DFT results

[DFT-r2SCAN] Zr3CuO (Cmcm): cell volume (20 atoms) = 328.6 Å³
[DFT-PBE] Ga2AlN3 (Cm): volume of the conventional unit cell = 273.2 Å³, number of formula units Z = 4
[DFT-r2SCAN] zinc blende GaN: unit-cell volume = 91.56 Å³, number of formula units Z = 4
[DFT-PBE] NaLiNb2O6 (R3): volume of the conventional unit cell (hexagonal axes, 30 atoms) = 354.4 Å³